DFT results

CrISe [Pmmn, orthorhombic], transition: either by HSE06 fit to orders => mean-field magnetic ordering temperature from HSE06 energy mapping 311 K, Weiss temperature θ from exchange constants fitted to HSE06 spin-configuration energies 311 K, magnon bandwidth from HSE06 energy mapping 75 meV